First-principles data

| Formula | Space group | Theory | Remark | Result | experimental value |
|---|---|---|---|---|---|
| IrPTe | Pbca | r²SCAN | - | E above hull 36 meV atom⁻¹; energy of cohesion 4.81 eV per atom; volumetric mass density 10.25 g/cm^3; formation enthalpy with spin-orbit coupling -0.534 eV per atom | - |
| NaSr<sub>3</sub>MoO<sub>6</sub> | C2/c | r2SCAN+U | - | E above hull 0.0 meV atom⁻¹; volumetric mass density 5.03 g/cm^3 | - |
| ThPaSbN2 | I4mm | r²SCAN | - | E above hull 0.0 meV atom⁻¹; energy of cohesion 6.71 eV per atom; volumetric mass density 10.04 g/cm^3; formation enthalpy with spin-orbit coupling -1.836 eV per atom | - |
| W<sub>2</sub>TeSe<sub>2</sub>S | P3m1 | r2SCAN+rVV10 | - | E above hull 54 meV atom⁻¹; energy of cohesion 5.14 eV per atom; volumetric mass density 8.99 g/cm^3; formation enthalpy with spin-orbit coupling -0.485 eV per atom | - |
| Pb<sub>2</sub>MnCl<sub>6</sub> | P4<sub>2</sub>/mnm | r2SCAN+U+rVV10 | - | E above hull 70 meV atom⁻¹; volumetric mass density 4.32 g/cm^3; formation enthalpy with spin-orbit coupling -1.331 eV per atom | - |
| ordered Cs<sub>2.5</sub>Li<sub>0.5</sub>Bi | P6<sub>3</sub>/mmc | r2SCAN+rVV10 | - | E above hull 27 meV atom⁻¹; energy of cohesion 1.86 eV per atom; volumetric mass density 4.36 g/cm^3; formation enthalpy with spin-orbit coupling -0.529 eV per atom | - |
| NdClF2 | Cmcm | r²SCAN | 4f levels left out | E above hull 0.0 meV atom⁻¹; volumetric mass density 5.17 g/cm^3 | - |
| K<sub>2</sub>B<sub>12</sub>F<sub>12</sub>·2H<sub>2</sub>O | P2<sub>1</sub>/c | r²SCAN | - | E above hull 214 meV atom⁻¹; energy of cohesion 5.00 eV per atom; volumetric mass density 2.13 g/cm^3 | - |
| Mg<sub>2</sub>HfTiN<sub>4</sub> | P2/m | r²SCAN | - | E above hull 30 meV atom⁻¹; energy of cohesion 5.79 eV per atom; volumetric mass density 6.54 g/cm^3; formation enthalpy with spin-orbit coupling -1.592 eV per atom | - |
| Ba<sub>2</sub>InAlTe<sub>5</sub> | Cmc2<sub>1</sub> | r2SCAN+rVV10 | - | E above hull 40 meV atom⁻¹; energy of cohesion 3.81 eV per atom; volumetric mass density 5.53 g/cm^3; formation enthalpy with spin-orbit coupling -1.209 eV per atom | - |
| HfV<sub>2</sub>O<sub>6</sub> | C2/m | r2SCAN+U | - | E above hull 57 meV atom⁻¹; volumetric mass density 5.10 g/cm^3; formation enthalpy with spin-orbit coupling -2.885 eV per atom | - |
| NaYbAsS<sub>4</sub> | Ama2 | r²SCAN | - | E above hull 91 meV atom⁻¹; energy of cohesion 3.63 eV per atom; volumetric mass density 4.17 g/cm^3; formation enthalpy with spin-orbit coupling -1.082 eV per atom | - |
| C2H3MnN9O | P21/c | r2SCAN+rVV10 | - | E above hull 230 meV atom⁻¹; energy of cohesion 4.64 eV per atom; volumetric mass density 2.39 g/cm^3 | - |
| NH4LuCl4 | C2/c | r2SCAN+rVV10 | - | E above hull 5 meV atom⁻¹; energy of cohesion 3.86 eV per atom; volumetric mass density 3.12 g/cm^3 | - |
| MgHfN<sub>2</sub> | I4<sub>1</sub>/amd | r²SCAN | - | E above hull 0.0 meV atom⁻¹; energy of cohesion 6.09 eV per atom; volumetric mass density 8.59 g/cm^3; formation enthalpy with spin-orbit coupling -1.678 eV per atom | - |
| silicon dioxide (SiO<sub>2</sub>) | Ibam | r²SCAN | - | E above hull 0.0 meV atom⁻¹; energy of cohesion 6.47 eV per atom; volumetric mass density 2.57 g/cm^3 | SiO2 (amorphous, fused quartz glass): density 2.2 g/cm³ (293 K); SiO2 (α-quartz, P3221): cohesive energy 1859 kJ/mol (298 K, enthalpy of atomisation from thermochemical data) |
| RuLi3Cl8 | C222 | r²SCAN | - | E above hull 48 meV atom⁻¹; energy of cohesion 3.09 eV per atom; volumetric mass density 2.48 g/cm^3 | - |
| Rb<sub>3</sub>KCu<sub>2</sub>Sb<sub>2</sub> | Pm | r2SCAN+rVV10 | - | E above hull 43 meV atom⁻¹; energy of cohesion 2.54 eV per atom; volumetric mass density 4.03 g/cm^3; formation enthalpy with spin-orbit coupling -0.376 eV per atom | - |
| PtC8H12S4 | P-1 | r2SCAN+rVV10 | - | E above hull 89 meV atom⁻¹; energy of cohesion 4.44 eV per atom; volumetric mass density 2.57 g/cm^3; formation enthalpy with spin-orbit coupling -0.118 eV per atom | - |
| C<sub>10</sub>H<sub>14</sub>CuN<sub>2</sub>O<sub>6</sub>Se | P-1 | r2SCAN+rVV10 | - | E above hull 225 meV atom⁻¹; energy of cohesion 4.62 eV per atom; volumetric mass density 2.11 g/cm^3 | - |
| Tl<sub>3</sub>PaI<sub>2</sub>Br<sub>6</sub> | C2/m | r2SCAN+rVV10 | - | E above hull 58 meV atom⁻¹; energy of cohesion 3.28 eV per atom; volumetric mass density 5.49 g/cm^3; formation enthalpy with spin-orbit coupling -1.104 eV per atom | - |
| Ag2CdSnS4 | I-42m | r2SCAN+rVV10 | - | E above hull 13 meV atom⁻¹; energy of cohesion 3.36 eV per atom; volumetric mass density 4.94 g/cm^3; formation enthalpy with spin-orbit coupling -0.430 eV per atom | Ag2CdSnS4 (orthorhombic): density 4.9521 g/cm³ (X-ray density); Ag2CdSnS4 (phase not stated): formation enthalpy -383.3 kJ/mol (298 K) |
| SrB2Se4 | R-3 | r2SCAN+rVV10 | - | E above hull 53 meV atom⁻¹; energy of cohesion 4.39 eV per atom; volumetric mass density 3.98 g/cm^3 | - |
| BaGd<sub>2</sub>O<sub>4</sub> | Pnma | r²SCAN | - | E above hull 0.0 meV atom⁻¹; energy of cohesion 6.54 eV per atom; volumetric mass density 7.57 g/cm^3 | - |